DFT results

cubic ScReNi4 (F-43m) | HSE06 hybrid DFT | atomic volume: 12.8 Å3/atom